{"compound": "CdAl₂SnN₄", "space_group": "Pc, No. 7", "method": "r²SCAN+rVV10", "net magnetic moment [μB per formula unit]": 0.00}